First-principles data

At the DFT (r2SCAN) level, Fe3Rh5Si2 (R-3m) shows a density of 9.46 g/cm3, a ΔE vs. competing phases of 67 meV atom⁻¹, a cohesive energy E_c of 5.52 eV per atom and a DOS at E_F of 0.82 per eV per atom.